DFT results

HoZrSb (I4/mmm, #139) by r²SCAN+rVV10 -> μ_Ho (excl. 4f moments) 0.04 Bohr magnetons, μ_Zr (excl. 4f moments) 0.04 Bohr magnetons